Computed values

When LiMgPd2Al2 (space group P-3m1) is calculated with DFT (r2SCAN), the luminous transmittance of a 10 nm thick film is 53 %, the energy width ΔE of the hyperbolic window is 0.00 eV and the average interband ε₂ between 800 and 2500 nm is 30.
We ran DFT (r2SCAN) on Sc3ZrTi2N6 (space group C2/m) and found that its luminous transmittance of a 10 nm thick film is 75 %, its energy width ΔE of the hyperbolic window is 0.00 eV and its average interband ε₂ between 800 and 2500 nm is 4.1.